Simulation summary

* ZrTa14W [Cmmm]: DFT-r2SCAN electric field gradient (EFG) Vzz at tungsten nuclei -2.13 ×10²¹ V/m², EFG asymmetry parameter η at the W site 0.68
* AtCsO3 [R3m, #160]: DFT-r2SCAN electric field gradient (EFG) Vzz at cesium nuclei 0.84 ×10²¹ V/m², EFG asymmetry parameter η at the Cs site 0.00, magnitude of e²qQ/h at the Cs site 0.069 MHz, frequency of the uppermost Cs NQR line 0.015 MHz, electric field gradient (EFG) Vzz at astatine nuclei -73.0 ×10²¹ V/m², EFG asymmetry parameter η at the At site 0.00
* AlNi4Si2 [P21/m, #11]: DFT-r2SCAN electric field gradient (EFG) Vzz at aluminum nuclei 3.22 ×10²¹ V/m², EFG asymmetry parameter η at the Al site 0.09, magnitude of e²qQ/h at the Al site 11.4 MHz, frequency of the uppermost Al NQR line 3.42 MHz
* As3MgNi6P [P-6m2, #187]: DFT-r2SCAN electric field gradient (EFG) Vzz at magnesium nuclei -0.56 ×10²¹ V/m², EFG asymmetry parameter η at the Mg site 0.00, magnitude of e²qQ/h at the Mg site 2.69 MHz, frequency of the uppermost Mg NQR line 0.807 MHz, electric field gradient (EFG) Vzz at arsenic nuclei -3.73 ×10²¹ V/m², EFG asymmetry parameter η at the As site 0.98
* LaIr2Sn2 [P21/m]: DFT-r2SCAN electric field gradient (EFG) Vzz at lanthanum nuclei 6.65 ×10²¹ V/m², EFG asymmetry parameter η at the La site 0.40, magnitude of e²qQ/h at the La site 33.1 MHz, frequency of the uppermost La NQR line 6.98 MHz
* RhSr2Zn2 [C2/m, #12]: DFT-r2SCAN electric field gradient (EFG) Vzz at rhodium nuclei -3.74 ×10²¹ V/m², EFG asymmetry parameter η at the Rh site 0.47
* RhZn5Zr6 [Immm, #71]: DFT-r2SCAN electric field gradient (EFG) Vzz at rhodium nuclei -0.64 ×10²¹ V/m², EFG asymmetry parameter η at the Rh site 0.96
* RbCr5Te8 [C2/m]: r2SCAN+rVV10 electric field gradient (EFG) Vzz at rubidium nuclei 3.33 ×10²¹ V/m², EFG asymmetry parameter η at the Rb site 0.73, magnitude of e²qQ/h at the Rb site 10.8 MHz, frequency of the uppermost Rb NQR line 5.85 MHz
* CaO8P2Pa [P-1, #2]: DFT-r2SCAN electric field gradient (EFG) Vzz at calcium nuclei 2.00 ×10²¹ V/m², EFG asymmetry parameter η at the Ca site 0.38, magnitude of e²qQ/h at the Ca site 1.98 MHz, frequency of the uppermost Ca NQR line 0.418 MHz
* BiErGeO5 [Pbca, #61]: DFT-r2SCAN electric field gradient (EFG) Vzz at bismuth nuclei -51.3 ×10²¹ V/m², EFG asymmetry parameter η at the Bi site 0.12, magnitude of e²qQ/h at the Bi site 523 MHz, frequency of the uppermost Bi NQR line 87.1 MHz, electric field gradient (EFG) Vzz at germanium nuclei -3.64 ×10²¹ V/m², EFG asymmetry parameter η at the Ge site 0.87
* La6PtRh2Ru [R3, #146]: DFT-r2SCAN electric field gradient (EFG) Vzz at ruthenium nuclei -5.08 ×10²¹ V/m², EFG asymmetry parameter η at the Ru site 0.00, magnitude of e²qQ/h at the Ru site 56.6 MHz, frequency of the uppermost Ru NQR line 17.0 MHz
* Ag2CuF4 [Cmmm, #65]: r2SCAN+U electric field gradient (EFG) Vzz at silver nuclei 8.40 ×10²¹ V/m², EFG asymmetry parameter η at the Ag site 0.65, electric field gradient (EFG) Vzz at copper nuclei -17.9 ×10²¹ V/m², EFG asymmetry parameter η at the Cu site 0.27, magnitude of e²qQ/h at the Cu site 95.0 MHz, frequency of the uppermost Cu NQR line 48.0 MHz